DFT results

Task: estimate the GGA-PBEsol result for CoNiCu (space group P4mm).
Answer: volume of the conventional unit cell (Z = 2) 64.27 Å³

Q: What does HSEsol give for TaO2 (tantalum dioxide) (space group I41/a, #88)?
A: The volume of the conventional unit cell (96 atoms) is 1100 Å³ and the volume per atom is 11.46 Å³.

Task: estimate the r²SCAN result for In(H2PO2)3 (space group R-3).
Answer: volume of the conventional unit cell (hexagonal axes, 96 atoms) 1099 Å³

Q: What does r²SCAN give for post-perovskite NaIrO3?
A: The volume of the conventional unit cell (Z = 4) is 223.2 Å³.

Task: estimate the MACE-MPA-0+D3(BJ) (machine-learned potential) result for GaB3N3As (space group Pmm2, #25).
Answer: volume of the conventional unit cell 98.38 Å³ and number of atoms in the cell 8

Task: estimate the r2SCAN+rVV10 result for Bi8AuAsCl9 (space group P21/c, #14).
Answer: volume of the conventional unit cell 2149 Å³ and number of atoms in the cell 76

Task: estimate the r2SCAN+rVV10 result for the thorium bismuth arsenide ThBiAs (space group I4/mmm, #139).
Answer: volume of the conventional unit cell (12 atoms) 335.4 Å³

Q: What does r²SCAN give for the Cr-Pt compound CrPt2 (space group I4/mmm, #139)?
A: The volume of the conventional unit cell is 87.24 Å³, the number of formula units Z is 2 and the volume per atom is 14.54 Å³.